First-principles data

Within HSE06+D3, strontium diiodide (R-3m, rhombohedral) is found to have a conventional cell volume (hexagonal axes) of 428.1 Å³, a number of formula units Z of 3 and a volume per atom of 47.56 Å³.

InGaAlN3 (P3m1, trigonal) was studied in GGA-PBEsol, where its conventional cell volume (12 atoms) equals 148.6 Å³.

Within PET-OMat-S (machine-learned potential), ZrSi2N3 (P-3m1) is found to have a conventional cell volume of 56.85 Å³ and a number of formula units Z of 1.

Pb4CdS2Se3 (Cm) was studied in PET-OMat-S (machine-learned potential), where its conventional cell volume (20 atoms) equals 549.0 Å³.